* YWAs3 [P21/m]: PBEsol unit cell volume (10 atoms) 293.4 Å³
* TaSTe [F-43m]: PET-MAD-S 1.6 (machine-learned potential) unit cell volume 1182 Å³, number of atoms in the cell 48
* CaHfPb2O6 [F-43m]: GAM conventional cell volume (Z = 4) 595.9 Å³
* KIn3As2Se2 [P-4m2]: PBEsol unit cell volume 252.7 Å³, number of formula units Z 1
* La2AgHg [Fm-3m]: r²SCAN unit cell volume (Z = 4) 460.4 Å³
* Ru4PdGa5 [P4/mmm]: WC unit cell volume 136.6 Å³, number of formula units Z 1
* Cu3AgSi2Se6 [P1]: HSE06 volume of the conventional unit cell 264.1 Å³, number of formula units Z 1, volume per atom 22.01 Å³
* gamma-MoC [P-6m2]: PET-OMAD-S (machine-learned potential) unit-cell volume 20.33 Å³, number of atoms in the cell 2
* Ti2NbAu [P42/mmc]: r²SCAN+rVV10 unit-cell volume 134.2 Å³, number of atoms in the cell 8
* W: PET-OMat-S (machine-learned potential) unit cell volume 32.34 Å³, number of atoms in the cell 2
* Ta3AlC2 [P63/mmc]: PET-OMAD-S (machine-learned potential) cell volume (12 atoms) 156.8 Å³
* LiZn2GaO4 [I-42m]: PBEsol volume of the unit cell (Z = 2) 180.2 Å³
* Ba2MoS4 [I4/mmm]: PET-MAD-S 1.6 (machine-learned potential) cell volume (Z = 2) 346.5 Å³
* LiNS3 [R-3c]: revPBE+D3(BJ) unit cell volume (hexagonal axes) 474.9 Å³, number of formula units Z 6
* Ni2ZnGa [Fm-3m]: r²SCAN unit cell volume 187.7 Å³, number of atoms in the cell 16
* Cd4As2I3 [Pa-3]: revPBE cell volume V 2459 Å³, number of atoms in the cell 72
* Zn2PBr [P3m1]: r²SCAN+D4+SOC conventional cell volume (Z = 1) 94.02 Å³
* Sr6BeSi6O18 [P1]: r²SCAN conventional cell volume 442.7 Å³, number of formula units Z 1, volume per atom 14.28 Å³
* SrYO2 [P21/m]: r²SCAN cell volume V (16 atoms) 294.1 Å³, volume per atom 18.38 Å³
* Sr4Mn3ReSi4 [I-42m]: N12 cell volume 545.9 Å³, number of atoms in the cell 24
* Ca2NiWO6 [P21/c]: r²SCAN+U conventional cell volume 229.8 Å³, number of formula units Z 2
* NaMg2InSe2S2 [Fmm2]: PBEsol conventional cell volume 834.6 Å³, number of atoms in the cell 32, volume per atom 26.08 Å³
* SiC [Cm]: PBEsol unit-cell volume 125.1 Å³, number of formula units Z 6
* HfCoSi [I4/mmm]: r²SCAN+rVV10 cell volume (12 atoms) 172.7 Å³